Within r2SCAN with HSE06 band edges, the point defect Mg(Hf) in HfO2 (Pca21) is found to have a (0/2−) CTL above the VBM of 1.21 eV and a (0/2−) CTL below the CBM of 4.88 eV.

Within r2SCAN with HSE06 band edges, the point defect O(i) in ilmenite-type CuVO3 (R-3) is found to have a (0/2−) CTL above the VBM of 0.62 eV and a (0/2−) CTL below the CBM of 0.84 eV.

Within hybrid DFT (HSE06), Ga vacancy in CsGaSe3 (P21/c) is found to have a (+/−) CTL above the VBM of 1.03 eV and a (+/−) CTL below the CBM of 1.70 eV.

Within r2SCAN with HSE06 band edges, the point defect Se(O) in baddeleyite (ZrO2) (4e site (0.43, 0.17, 0.66)) (remark: further charges may be stable) is found to have a (4+/2+) CTL above the VBM of 1.64 eV, a (4+/2+) CTL below the CBM of 3.57 eV, a (2+/0) CTL above the VBM of 2.27 eV, a (2+/0) CTL below the CBM of 2.94 eV, a (0/2−) CTL above the VBM of 5.17 eV and a (0/2−) CTL below the CBM of 0.04 eV.